Calculated properties

When Bi1 Cl1 O2 Pb1 (Cmcm, #63) is calculated with r2SCAN+rVV10 (remark: doubtful: it includes the strain energy of another functional's geometry), the E_form is -1.5 eV atom⁻¹.
We ran r²SCAN on Fe14 Si1 Zn1 (P4/mmm, #123) and found that its E_form is -0.1 eV atom⁻¹.
When In2 N3 Ti5 (R-3m, #166) is calculated with r²SCAN, the E_form is -1.4 eV atom⁻¹.
When Cs4 Pb9 (P2₁/c, #14) is calculated with r²SCAN, the E_form is -0.3 eV atom⁻¹.